Computed values

We ran AFQMC on zinc-blende AlSb and found that its unit cell volume is 231.0 Å³ and its number of atoms in the cell is 8.

When Tl3BrF2 (space group Cmcm) is calculated with PBEsol, the cell volume (Z = 4) is 672.7 Å³ and the volume per atom is 28.03 Å³.